Computed values

Al2NiTi3N (Fd-3m, no. 227)
functional: r²SCAN
electric field gradient (EFG) Vzz at titanium nuclei: -2.64 ×10²¹ V/m²
quadrupole asymmetry parameter for titanium: 0.48
abs(CQ) for Ti: 15.8 MHz
maximum titanium nuclear quadrupole resonance (NQR) frequency: 3.30 MHz
electric field gradient (EFG) Vzz at nickel nuclei: -3.54 ×10²¹ V/m²
quadrupole asymmetry parameter for nickel: 0.00

GaSr4Si3 (Pmm2, no. 25)
functional: r²SCAN, with independent particles
Im(ñ) of the film at 365 nm: 2.23
real part of the film's complex refractive index at 365 nm: 2.51

InAuZr (F-43m, no. 216), In vacancy, at the chemical potential limit most favorable to the defect
functional: r²SCAN with HSE06 band edges
E_f(q = +3, EF = E_VBM): 2.91 eV
E_f(q = +2, EF = E_VBM): 2.63 eV
E_f(q = +1, EF = E_VBM): 2.85 eV
E_f(q = 0, EF = E_VBM): 3.23 eV
E_f(q = -1, EF = E_VBM): 3.75 eV

Ag8Cu8Zn8Sn7WSe32 (I-4)
functional: r²SCAN+rVV10
shear modulus G: 19 GPa
elastic modulus (E): 53 GPa

ordered K0.75Rb0.25Br (Cmmm, no. 65)
functional: PBEsol
formation enthalpy: -1.85 eV/atom

InSi (F-43m, no. 216)
functional: r²SCAN
formation enthalpy: 0.46 eV/atom

HgNa12 (Im-3, no. 204)
functional: r²SCAN
B0: 9 GPa

Ga3SbSe2Te4 (Pm, no. 6)
functional: Hartree-Fock
remark: doubtful
589 nm extinction coefficient: 0.000

AuNi3 (C2/m, no. 12)
functional: PBEsol
average distance between Au and its 12 nearest neighbours: 2.606 Å

TaTi2K3O8 (P-3m1, no. 164)
functional: r²SCAN
ab-plane effective electron mass: 1.0 mₑ
me*[001]: 3.1 mₑ

InGeAsS (P3m1, no. 156)
functional: r²SCAN+rVV10 and r²SCAN
remark: signs depend on the cell's orientation
piezoelectric tensor component e15: -0.03 C/m2
piezoelectric tensor component e22: -0.01 C/m2
piezoelectric tensor component e31: 0.00 C/m2
piezoelectric tensor component e33: -0.20 C/m2

NbZr4C5 (C2/m, no. 12)
functional: phonons alone in r²SCAN, at 300 K
electron mean free path λ at 300 K (r2SCAN): 8.6 nm

P4/nmm LiOH(001) on P213 RuGe(100)
functional: r²SCAN+rVV10
ideal work of separation: 0.53 J m⁻²
shortest distance across the interface: 2.26 Å
interface dipole potential: -2.55 eV

TiFeRhGa (F-43m)
functional: r²SCAN
density of states at the Fermi level: 0.049 per eV per atom

chalcopyrite MgGeSb2
functional: PBEsol
lowest Γ-point phonon frequency excluding acoustic modes (imaginary reported as negative): 37.09 1/cm

I-42d CuGaSe2(110) on P-3m1 Ho2O2Se(0001)
functional: r²SCAN+rVV10 with HSE06 band edges
remark: 4f levels left out
valence band offset ΔEv (positive if lower in Ho2O2Se): 0.378 eV
conduction band offset ΔEc (positive if lower in Ho2O2Se): -1.22 eV